Crystal, Symmetry, Functional, "Unit-cell volume (hexagonal axes, 24 atoms) [Å³]", Volume per atom [Å³]
CsZr3N4, R-3m, r²SCAN, 353.3, 14.72